| compound | symmetry | theory | remark | total spin moment [μB per formula unit] |
|---|---|---|---|---|
| HfSi2N4 | P2_1/c, no. 14 | r²SCAN+rVV10 | - | 0.00 |
| Cu2MgCo3O8 | R-3m, no. 166 | r²SCAN | the magnetic order is undecided | 3.00 |
| LiAg2VO4 | Cc, no. 9 | r²SCAN | - | 0.00 |
| TaMn2Pt8 | C2/m, no. 12 | r²SCAN | - | 0.00 |
| β-MoB | - | PBEsol | - | 0.00 |
| inverse perovskite Ca3SnO | - | r²SCAN+rVV10 | - | 0.00 |
| V2Ni3 | Cmcm, no. 63 | r²SCAN | other calculations of this phase find no net moment | 1.99 |
| CaPd6Sn | P4/mmm, no. 123 | r²SCAN | - | 0.00 |
| HoAgSe2 | I41/amd | PBEsol | another spin order may be lower | 3.83 |
| La2Re2Ga2C | C2/m | r²SCAN | - | 0.00 |
| SrAgFeO3 | P2/m, no. 10 | PBE | another spin order may be lower | 3.0 |
| Mn2STe | P3m1 | PBE | not the ground state | 9.82 |